DFT results

## Ca2TiO4 (#62), Al dopant on a Ti site, in the growth limit that most favours this defect
r2SCAN with HSE06 band edges results
remark: further charges may be stable
formation energy with Fermi level at valence band top (charge +1): 1.16 eV
formation energy with Fermi level at valence band top (charge -1): 2.94 eV

## FrAmCl3 (I4/mcm)
r2SCAN+rVV10 shifted to the HSE06 gap results
refractive index at long wavelengths: 1.84
electronic permittivity: 3.37
refractive index at 589 nm: 1.98
birefringence at long wavelengths: 0.010
birefringence at 589 nm: 0.030
onset of direct absorption at 1 per μm: 2.36 eV

## magnesium stannide (#62)
r2SCAN results
width of hyperbolic range: 0.03 eV
mean interband ε2 from 800 to 2500 nm: 12

## Ba3Lu2Zn5O11 (#216)
r2SCAN results
formation energy: -2.53 eV per atom